Calculated properties

- Ge$_3$Si$_5$ in No. 6: PBE volume of the conventional unit cell 172.2 Å³, number of formula units Z 1, volume per atom 21.53 Å³
- Bi$_2$Ta$_3$Te$_5$ in No. 217: r2SCAN+rVV10 conventional cell volume (Z = 4) 981.6 Å³
- CaBeB4O8 in P21: r²SCAN conventional cell volume (Z = 2) 232.4 Å³
- fcc calcium metal: LDA volume of the unit cell (4 atoms) 150.9 Å³, volume per atom 37.74 Å³